Formula  Space group  Theory  Result
hexagonal intermetallic Sc10NiZn3  P6_3/mmc  r2SCAN  energy above hull (E_hull) 0.0 meV atom⁻¹; cohesive energy of the solid 3.81 eV/atom; D(EF) 0.49 per eV per atom; bare Sommerfeld coefficient 16.1 mJ/(mol K²); ρ 4.00 g cm⁻³
orthorhombic intermetallic Ba2SrGa2  Immm  r2SCAN  energy above hull (E_hull) 57 meV atom⁻¹; cohesive energy of the solid 2.66 eV/atom; D(EF) 0.55 per eV per atom; bare Sommerfeld coefficient 6.50 mJ/(mol K²); ρ 4.61 g cm⁻³
monoclinic hafnium zirconium molybdenum nitride HfZr2MoN4  C2  PBEsol+DMFT  electronic specific heat coefficient 5.888 mJ/(mol K²)
rhombohedral SrYMgZr2N5  R3m  a learned potential, quasi-harmonic to first order, at constant pressure, without any electrons' part, on a structure that the potential relaxed and DFT didn't  constant-pressure heat capacity at room temperature from a machine-learning potential 202 J/(mol K)
monoclinic intermetallic ZrTi3V8  Cm  r2SCAN  energy above hull (E_hull) 91 meV atom⁻¹; cohesive energy of the solid 4.68 eV/atom; D(EF) 1.54 per eV per atom; bare Sommerfeld coefficient 43.7 mJ/(mol K²); ρ 5.72 g cm⁻³
orthorhombic intermetallic ScCo5Zn7  Imm2  r2SCAN  energy above hull (E_hull) 7 meV atom⁻¹; cohesive energy of the solid 3.06 eV/atom; D(EF) 0.37 per eV per atom; bare Sommerfeld coefficient 11.4 mJ/(mol K²); ρ 7.61 g cm⁻³
tetragonal intermetallic Zn3Ga  I4/mmm  r2SCAN  energy above hull (E_hull) 65 meV atom⁻¹; cohesive energy of the solid 1.75 eV/atom; D(EF) 0.28 per eV per atom; bare Sommerfeld coefficient 2.64 mJ/(mol K²); ρ 7.32 g cm⁻³
tetragonal lithium uranium nitride LiUN2  I4_1/amd  r2SCAN  entropy of lattice vibrations at 50 K 4.8 J/(mol K); entropy of lattice vibrations at 100 K 19.2 J/(mol K); entropy of lattice vibrations at 200 K 53.6 J/(mol K); entropy of lattice vibrations at 298 K 82.8 J/(mol K); entropy of lattice vibrations at 600 K 144.8 J/(mol K); entropy of lattice vibrations at 1000 K 194.0 J/(mol K)